DFT results

W3ReS7Te (#156) by rev-vdW-DF2 → unit cell volume 225.4 Å³, number of formula units Z 1
Zr4Os2In5 (P2/m) by DFT (r2SCAN) → unit cell volume 235.6 Å³, number of formula units Z 1
Zr3Ni4Sb2As2 (#121) by DFT (r2SCAN) → volume of the conventional unit cell (22 atoms) 412.9 Å³, volume per atom 18.77 Å³
SnGeO4 (#65) by DFT-LDA → unit cell volume 125.6 Å³, number of formula units Z 2
TiZr3Rh4 (Pmmm) by PET-OMat-S (machine-learned potential) → cell volume V 137.8 Å³, number of formula units Z 1, volume per atom 17.22 Å³
GaGeS3 (#162) by vdW-DF3-opt2 → unit cell volume (10 atoms) 206.1 Å³, volume per atom 20.61 Å³
NbNi2Si2 (#139) by r2SCAN+rVV10 → unit cell volume 126.8 Å³, number of formula units Z 2
Zr20Ge13 (P2/m) by DFT (r2SCAN) → unit-cell volume 650.4 Å³, number of formula units Z 1, volume per atom 19.71 Å³
CsLiNiF6 (#149) by DFT (PBEsol) → cell volume V (Z = 1) 145.9 Å³
SnWSe4 (#10) by rVV10 → unit cell volume (6 atoms) 150.4 Å³, volume per atom 25.06 Å³
ZrCr2N3 (#139) by DFT (PBE) (remark: not the ground state) → unit cell volume 123.6 Å³, number of formula units Z 2, volume per atom 10.30 Å³
CuMoF6 (#143) by DFT (PBEsol) (remark: doubtful) → unit-cell volume (24 atoms) 324.5 Å³, volume per atom 13.52 Å³